## 6H SiC(0001)B on Pna21 ZnGeN2(100)
r2SCAN+rVV10 results
work of separation W_sep: 2.94 J/m^2
d_min (film–substrate): 1.67 Å
potential step due to the interface dipole: 0.03 eV